Computed values

PtAl with Co on 2 of 12 Pt sites
functional: r2SCAN
relative formation volume ΔVf/V_elements: -6.52 %
heat of formation: -0.983 eV/atom
E(compound) − E(competing phases): 0.032 eV/atom

Rb₂ScRuO₆ [Fm3̄m]
functional: PBEsol+DMFT
γel: 15.55 mJ/(mol K²)

BaSrAu₂In₂ [P3̄m1]
functional: r2SCAN
E_hull: 56 meV/atom
cohesive energy of the solid: 3.26 eV per atom
N(EF): 0.81 per eV per atom
unenhanced Sommerfeld coefficient γ: 11.46 mJ/(mol K²)
mass density: 8.04 g/cm³
ΔEf with SOC: -0.696 eV per atom

AuF [Pnma]
functional: r2SCAN+rVV10
isochoric molar heat capacity at 50 K: 14.6 J/(mol K)
isochoric molar heat capacity at 100 K: 27.6 J/(mol K)
isochoric molar heat capacity at 200 K: 40.4 J/(mol K)
isochoric molar heat capacity at 298 K: 45.0 J/(mol K)
isochoric molar heat capacity at 600 K: 48.6 J/(mol K)
isochoric molar heat capacity at 1000 K: 49.4 J/(mol K)